Computed values

tetragonal CaGa3Zn4 (space group P4/mmm, tetragonal); DFT (r2SCAN); energy above hull 44 meV/atom; cohesive energy 2.31 eV/atom; states at Fermi level 0.28 per eV per atom; unenhanced Sommerfeld coefficient 5.36 mJ/(mol K²); density 5.83 g/cm³
orthorhombic Ca5Cu2Mg (space group Immm, orthorhombic); DFT (r2SCAN); energy above hull 112 meV/atom; cohesive energy 2.47 eV/atom; states at Fermi level 0.65 per eV per atom; unenhanced Sommerfeld coefficient 12.16 mJ/(mol K²); density 2.35 g/cm³
tetragonal CrCuPd2 (space group P4/mmm, tetragonal); DFT (r2SCAN); energy above hull 0.0 meV/atom; cohesive energy 4.04 eV/atom; states at Fermi level 0.60 per eV per atom; unenhanced Sommerfeld coefficient 5.64 mJ/(mol K²); density 9.74 g/cm³
tetragonal ordered BaGa1.5Al2.5 (space group P-4m2, tetragonal); DFT (r2SCAN); energy above hull 24 meV/atom; cohesive energy 3.43 eV/atom; states at Fermi level 0.22 per eV per atom; unenhanced Sommerfeld coefficient 2.60 mJ/(mol K²); density 4.47 g/cm³
Sc5Ni4Rh (space group P4/mmm); DFT (r2SCAN); energy above hull 3 meV/atom; cohesive energy 5.00 eV/atom; states at Fermi level 0.57 per eV per atom; unenhanced Sommerfeld coefficient 13.4 mJ/(mol K²); density 5.92 g/cm³
tetragonal Ga4La2RhZn3 (space group P-4m2, tetragonal); DFT (r2SCAN); energy above hull 61 meV/atom; cohesive energy 3.51 eV/atom; states at Fermi level 0.54 per eV per atom; unenhanced Sommerfeld coefficient 12.7 mJ/(mol K²); density 7.35 g/cm³
cubic As12BaRu4 (space group Im-3, cubic); DFT (r2SCAN); energy above hull 15 meV/atom; cohesive energy 4.12 eV/atom; states at Fermi level 0.25 per eV per atom; unenhanced Sommerfeld coefficient 9.9 mJ/(mol K²); density 7.56 g/cm³
Ca2PtAl4Ge2 (space group I4/mmm); DFT (r2SCAN); energy above hull 0.0 meV/atom; cohesive energy 4.31 eV/atom; states at Fermi level 0.19 per eV per atom; unenhanced Sommerfeld coefficient 4.05 mJ/(mol K²); density 4.89 g/cm³; formation energy with spin-orbit coupling -0.761 eV/atom
tetragonal CuRuSc6 (space group I4/mmm, tetragonal); DFT (r2SCAN); energy above hull 70 meV/atom; cohesive energy 4.50 eV/atom; states at Fermi level 0.79 per eV per atom; unenhanced Sommerfeld coefficient 14.80 mJ/(mol K²); density 4.30 g/cm³
orthorhombic In5Pd2Sr (space group Immm, orthorhombic); DFT (r2SCAN); energy above hull 23 meV/atom; cohesive energy 3.31 eV/atom; states at Fermi level 0.28 per eV per atom; unenhanced Sommerfeld coefficient 5.36 mJ/(mol K²); density 7.68 g/cm³
CaPdNpSe3 (space group P21/m); DFT (r2SCAN); energy above hull 83 meV/atom; cohesive energy 4.60 eV/atom; states at Fermi level 0.24 per eV per atom; unenhanced Sommerfeld coefficient 3.36 mJ/(mol K²); density 6.92 g/cm³; formation energy with spin-orbit coupling -1.541 eV/atom
Sc3MgAl2 (space group P4/mmm); DFT (r2SCAN); energy above hull 30 meV/atom; cohesive energy 3.84 eV/atom; states at Fermi level 0.59 per eV per atom; unenhanced Sommerfeld coefficient 8.34 mJ/(mol K²); density 2.89 g/cm³